Simulation summary

Cs2PtC2 (P-3m1) / HSE06 hybrid DFT / calculated direct gap Eg^dir: 2.03 eV / calculated SOC-corrected band gap: 1.57 eV / density: 5.45 g/cc / formation energy with respect to competing phases: -6 meV/atom
Ag5SbS4Br2 (Amm2) / r2SCAN meta-GGA / calculated direct gap Eg^dir: 0.99 eV / calculated SOC-corrected band gap: 0.96 eV